cubic TaN (100) contact to Na$_2$Se (111), lattice match 2 by r2SCAN+rVV10 with HSE06 band edges (remark: this method failed a lab check: a barrier's change between two metals on one substrate) => barrier height Φ$_{Bn}$ 0.385 eV, barrier height Φ$_{Bp}$ 2.56 eV
cubic VCrRuSi (F$\bar{4}$3m, #216) by r2SCAN meta-GGA => optical absorption per unit volume of a small spherical particle in water between 400 and 700 nm 5.8 μm²/μm³, optical absorption per unit volume of a small spherical particle in water between 700 and 1350 nm 3.2 μm²/μm³
triclinic GaI$_2$Cl (P$\bar{1}$, #2) by r2SCAN+rVV10 => nearest-neighbour Ga–Cl distance 2.15 angstrom, nearest-neighbour Ga–I distance 2.48 angstrom
tetragonal Zr$_4$NbGa$_3$ (I4/mcm, #140) by r2SCAN meta-GGA => largest spin magnetic moment in an atom-centered sphere 0.33 Bohr magnetons
C40 TaSi$_2$ (P6$_4$22, #181) by rev-vdW-DF2 => cell length a 4.796 angstrom, lattice parameter c 6.587 angstrom; vs measured: a = 4.782, c = 6.565 Å (CrSi2 type)
tetragonal MgSc$_3$Ag$_2$ (P4/mmm, #123) by HSE06 hybrid DFT => ΔH$_f$ -0.2 eV atom⁻¹
monoclinic CdC$_4$N$_2$H$_4$Cl$_2$ (C2/m, #12), vacancy on the H sublattice by r2SCAN+rVV10 with HSE06 band edges => (+/0) level relative to the valence band maximum 2.50 eV, (+/0) level's depth below the conduction band minimum 1.35 eV, (0/-) level relative to the valence band maximum 3.54 eV, (0/-) level's depth below the conduction band minimum 0.31 eV
tetragonal ordered Ta$_2$Se$_{0.5}$S$_{0.5}$ (P4mm, #99) by r2SCAN+rVV10 => calculated VBM–CBM gap 0.0 eV
rhombohedral Na$_3$In$_3$RuO$_8$ (R$\bar{3}$m, #166) by r2SCAN meta-GGA => nearest-neighbour Ru–O distance 2.03 angstrom, nearest-neighbour In–O distance 2.18 angstrom, nearest-neighbour Na–O distance 2.42 angstrom
cubic HfIrAl (F$\bar{4}$3m, #216) by r2SCAN meta-GGA => D(E) averaged from about 0.2 eV below to about 0.2 eV above E$_F$ 1.729 states/eV per atom, mean magnitude of the group velocity on the Fermi surface 1.958 10⁵ m/s
C22H18Cl2N2Pd (P-1) by r2SCAN+rVV10 => 2p orbital population per C atom (occupied states) 2.9, occupied C 2p band center relative to the valence band maximum -4.98 eV, 3p orbital population per Cl atom (occupied states) 5.5, occupied Cl 3p band center relative to the valence band maximum -1.69 eV
monoclinic La$_2$ScTiO$_6$ (P2$_1$/c, #14) by r2SCAN+U => magnetic polarization J 0.090 T